DFT results

ordered W₀.₇₅Mo₀.₂₅S₂ (P6̄m2, no. 187) | DFT (r2SCAN) | orientationally averaged clamped-ion permittivity: 10.90 | isotropic average of the static dielectric tensor: 11.0 | mean polar phonon frequency: 47 meV | mean phonon frequency: 36 meV
Y2InSn (Amm2) | DFT (r2SCAN) | bulk elastic modulus: 67 GPa
Bi₂ZrHf₃As₂ (P3m1, no. 156) | HSEsol | V/N: 22 Å3/atom
WAl₆O₁₂ (R3̄, no. 148), (0001) facet | DFT (r2SCAN) | surface ionization energy: 5.3 eV
CrHf₄C₃P₂ (P3̄m1, no. 164) | DFT (r2SCAN) | mass per unit volume: 10.33 g cm⁻³ | decomposition energy ΔEd (compound minus competing phases): -1 meV/atom | atomisation energy per atom: 6.91 eV atom⁻¹ | electronic density of states at the Fermi level N(EF): 0.20 per eV per atom
AgAuLiLa (R3m, no. 160) | hybrid DFT (HSE06) | calculated band gap: 0.0 eV
Pb₂C₂O₄Br₂ (C2/m, no. 12) | r²SCAN+rVV10 | ΔEf: -1.3 eV atom⁻¹
TiNa₂Cs₂Te₄ (C222, no. 21) | r²SCAN+rVV10 | mean Bader charge on cesium atoms: 0.80 e | mean Bader charge on sodium atoms: 0.82 e | mean Bader charge on titanium atoms: 1.49 e | mean Bader charge on tellurium atoms: -1.18 e
SnCs₂Po₃ (C2/m, no. 12) | r²SCAN+rVV10 | mean Bader charge on cesium atoms: 0.76 e | mean Bader charge on tin atoms: 0.54 e | mean Bader charge on polonium atoms: -0.69 e
chlorothiazide form I (C₇H₆O₄N₃S₂Cl) | r²SCAN+rVV10 | number of electrons in occupied 2p states per N atom: 3.8 | centroid of the occupied N 2p PDOS (E_VBM = 0): -4.75 eV | number of electrons in occupied 3p states per S atom: 1.5 | centroid of the occupied S 3p PDOS (E_VBM = 0): -7.10 eV | number of electrons in occupied 3p states per Cl atom: 5.0 | centroid of the occupied Cl 3p PDOS (E_VBM = 0): -2.81 eV
NbV2As3 (Pmc21) | DFT (r2SCAN) | magnetization M: 0.0 μB per atom
ordered GeSe₀.₅S₀.₅ (Pmc2₁, no. 26), T = 300 K | r²SCAN+rVV10 | 100 × F_cubic/F_harmonic at classical thermal displacements: 19 | percent of heat-carrying phonon scattering due to four-phonon processes: 11 | 100 × κC/(κP + κC): 3
Ga₃Au₂La (P6/mmm, no. 191) | DFT (r2SCAN) | plasma energy ħω_p: 6.19 eV | root mean square (RMS) electron velocity on the Fermi surface: 9.88 ×10⁵ m/s | ρλ: 13.1 ×10⁻¹⁶ Ω m² | ωp,min: 6.14 eV | largest intraband plasma frequency: 6.30 eV | ρλ product along the best axis: 12.8 ×10⁻¹⁶ Ω m²
Pt₄Rh₃Co₂ (C2/m, no. 12) | DFT (r2SCAN) | normalized volume derivative of the magnetic moment, (V/M)(dM/dV): 1.29 | K: 233 GPa
Mg3AuIn (Pm-3m) | DFT (r2SCAN) | Fermi-level DOS projected onto Au 5d orbitals (per eV per Au atom): 0.049 | Fermi-level DOS projected onto In 5s orbitals (per eV per In atom): 0.068 | Fermi-level DOS projected onto In 5p orbitals (per eV per In atom): 0.49
Ca₂BaTe₃ (P3̄m1, no. 164) | r²SCAN+rVV10 and r²SCAN | electron–LO-phonon coupling constant αe: 1.31 | electron-polaron binding energy Eb: 31 meV | effective mass of the electron polaron: 0.48 m₀ | hole Fröhlich coupling constant: 1.34 | stabilisation energy of the hole polaron: 32 meV | polaron effective mass mp* (holes): 0.53 m₀